Computed values

[HSE06] AgZnCdAlS₄ in I4̄: unit-cell volume = 351.0 Å³, number of formula units Z = 2, volume per atom = 21.94 Å³